Br$_{2}$ClK$_{5}$O (space group Immm); r2SCAN+rVV10; electron occupation of the 3p subshell per potassium atom 6.0; occupied K 3p band center relative to the valence band maximum -14.35 eV; electron occupation of the 2p subshell per oxygen atom 5.4; occupied O 2p band center relative to the valence band maximum -0.65 eV; electron occupation of the 4p subshell per bromine atom 5.7; occupied Br 4p band center relative to the valence band maximum -3.75 eV
Y3Rh9Zn3Si2 (space group P-62m); r2SCAN; electron occupation of the 3p subshell per silicon atom 2.7; Si 3p-band center vs. E$_{F}$ (occupied states) -4.27 eV
In$_{3}$Pt$_{4}$SbSr$_{2}$ (space group P$\bar{4}$m2); r2SCAN; electron occupation of the 5d subshell per platinum atom 9.2; Pt 5d-band center vs. E$_{F}$ (occupied states) -3.19 eV; electron occupation of the 5s subshell per indium atom 1.4; In 5s-band center vs. E$_{F}$ (occupied states) -5.92 eV; electron occupation of the 5p subshell per indium atom 2.2; In 5p-band center vs. E$_{F}$ (occupied states) -3.10 eV
CrMnVW (space group F$\bar{4}$3m); r2SCAN; electron occupation of the 3d subshell per manganese atom 5.9; Mn 3d-band center vs. E$_{F}$ (occupied states) -2.53 eV
Bi$_{2}$InS$_{4}$ (space group Pbam); r2SCAN; electron occupation of the 3p subshell per sulfur atom 4.6; S 3p-band center vs. E$_{F}$ (occupied states) -3.85 eV
Al$_{3}$Cu$_{2}$IrSc$_{3}$ (space group P$\bar{6}$2m); r2SCAN; electron occupation of the 3p subshell per aluminum atom 2.5; Al 3p-band center vs. E$_{F}$ (occupied states) -3.03 eV
Ca$_{2}$Ga$_{4}$GePd$_{3}$ (space group P$\bar{4}$m2); r2SCAN; electron occupation of the 4s subshell per germanium atom 1.3; Ge 4s-band center vs. E$_{F}$ (occupied states) -8.71 eV; electron occupation of the 4p subshell per germanium atom 2.9; Ge 4p-band center vs. E$_{F}$ (occupied states) -3.71 eV
Dy5S7 (space group C2/m); r2SCAN; electron occupation of the 5d subshell per dysprosium atom 1.9; electron occupation of the 3p subshell per sulfur atom 4.7; S 3p-band center vs. E$_{F}$ (occupied states) -4.44 eV
Ga$_{9}$Ir$_{4}$Ti$_{11}$ (space group Cmmm); r2SCAN; electron occupation of the 3d subshell per titanium atom 2.9; Ti 3d-band center vs. E$_{F}$ (occupied states) -2.12 eV; electron occupation of the 5d subshell per iridium atom 7.9; Ir 5d-band center vs. E$_{F}$ (occupied states) -3.78 eV; electron occupation of the 4s subshell per gallium atom 1.2; Ga 4s-band center vs. E$_{F}$ (occupied states) -7.05 eV
CuRuY$_{4}$ (space group C2/c); r2SCAN; electron occupation of the 4d subshell per yttrium atom 2.0; Y 4d-band center vs. E$_{F}$ (occupied states) -1.62 eV; electron occupation of the 4d subshell per ruthenium atom 7.5; Ru 4d-band center vs. E$_{F}$ (occupied states) -2.25 eV; electron occupation of the 3d subshell per copper atom 9.7; Cu 3d-band center vs. E$_{F}$ (occupied states) -3.14 eV
Lu$_{3}$O$_{10}$U$_{2}$ (space group C2/m); r2SCAN+U; electron occupation of the 5f subshell per uranium atom 2.4; occupied U 5f band center relative to the valence band maximum -2.71 eV; electron occupation of the 2p subshell per oxygen atom 4.7; occupied O 2p band center relative to the valence band maximum -3.63 eV
LaLiS$_{2}$ (space group P2$_{1}$/c); r2SCAN; electron occupation of the 5d subshell per lanthanum atom 1.7; electron occupation of the 4f subshell per lanthanum atom 0.2; occupied La 4f band center relative to the valence band maximum -1.41 eV; electron occupation of the 3p subshell per sulfur atom 4.9; occupied S 3p band center relative to the valence band maximum -1.85 eV
EuFeO$_{7}$P$_{2}$ (space group P$\bar{1}$); r2SCAN+U; electron occupation of the 3p subshell per phosphorus atom 1.0; occupied P 3p band center relative to the valence band maximum -9.48 eV; electron occupation of the 2p subshell per oxygen atom 4.8; occupied O 2p band center relative to the valence band maximum -7.32 eV
As$_{4}$LaPaSr$_{2}$ (space group P2/m); r2SCAN+rVV10; electron occupation of the 4s subshell per arsenic atom 1.6; occupied As 4s band center relative to the valence band maximum -9.58 eV; electron occupation of the 4p subshell per arsenic atom 4.1; occupied As 4p band center relative to the valence band maximum -1.57 eV
CCo$_{2}$GaY (space group Cmcm); r2SCAN; electron occupation of the 4d subshell per yttrium atom 2.1; electron occupation of the 3d subshell per cobalt atom 7.8; Co 3d-band center vs. E$_{F}$ (occupied states) -2.04 eV; electron occupation of the 4s subshell per gallium atom 1.2; Ga 4s-band center vs. E$_{F}$ (occupied states) -7.06 eV; electron occupation of the 4p subshell per gallium atom 2.5
AlAsBr$_{6}$ (space group C2/m); r2SCAN+rVV10; electron occupation of the 3p subshell per aluminum atom 1.6; electron occupation of the 4s subshell per arsenic atom 1.9; occupied As 4s band center relative to the valence band maximum -9.33 eV; electron occupation of the 4p subshell per arsenic atom 2.5; electron occupation of the 4p subshell per bromine atom 5.3; occupied Br 4p band center relative to the valence band maximum -1.62 eV